Calculated properties

We ran r²SCAN on orthorhombic Sr<sub>2</sub>YAlS<sub>5</sub> (Cmc2<sub>1</sub>) and found that its constant-volume heat capacity at 50 K is 54.0 J/(mol K), its constant-volume heat capacity at 100 K is 123.3 J/(mol K), its constant-volume heat capacity at 200 K is 184.5 J/(mol K), its constant-volume heat capacity at 298 K is 204.3 J/(mol K), its constant-volume heat capacity at 600 K is 218.7 J/(mol K) and its constant-volume heat capacity at 1000 K is 222.3 J/(mol K).
When orthorhombic Ba<sub>4</sub>FeRuO<sub>8</sub> (Cmmm) is calculated with r2SCAN+U, the constant-volume heat capacity at 50 K is 64 J/(mol K), the constant-volume heat capacity at 100 K is 153 J/(mol K), the constant-volume heat capacity at 200 K is 253 J/(mol K), the constant-volume heat capacity at 298 K is 297 J/(mol K), the constant-volume heat capacity at 600 K is 335 J/(mol K) and the constant-volume heat capacity at 1000 K is 343 J/(mol K).